Computed values

At the r2SCAN+rVV10 with HSE06 band edges level, CuPd(110)/SiO2(0001) (quartz structure) shows an electron barrier of 2.59 eV.
According to r2SCAN meta-GGA, Y2AsO in R-3m has an elastic constant (C11) of 169 GPa, an elastic constant (C12) of 78.3 GPa, an elastic constant (C13) of 69.8 GPa, an elastic constant (C33) of 178 GPa, an elastic constant (C44) of 80.0 GPa and an elastic constant (C14) of -4.4 GPa.